Simulation summary

Compound & Space group & Case & Method & Remark & Absolute Seebeck coefficient S(T = 600 K) at doping level N = 1e+18 cm⁻³ [uV/K] & Absolute Seebeck coefficient S(T = 600 K) at doping level N = 1e+19 cm⁻³ [uV/K] & Absolute Seebeck coefficient S(T = 600 K) at doping level N = 1e+20 cm⁻³ [uV/K] & Absolute Seebeck coefficient S(T = 600 K) at doping level N = 1e+21 cm⁻³ [uV/K] \\
\hline
PdCs2I2Cl4 & I4/mmm, tetragonal & hole carriers & HSE06 + SOC & - & 695 & 498 & 307 & 144 \\
KInTe2 & I4/mcm & holes & HSE06 + SOC & - & 662 & 464 & 268 & 94 \\
Ruddlesden–Popper Nd$_2$Ti$_2$O$_5$S$_2$ & - & p-type conduction & r²SCAN + SOC & The undoped crystal's own electrons and holes change the coefficient by 10 μV/K or more up to 10¹⁸ per cm³ at 900 K, and the second set's often at heavier doping and lower temperature too. Those values hang on the gap, and on giving electrons and holes the same relaxation time. r2SCAN usually makes a gap too narrow. In the DFT code and without spin-orbit coupling, HSE06 gives these bands a gap of 2.02 eV & 574 & 377 & 192 & 100 \\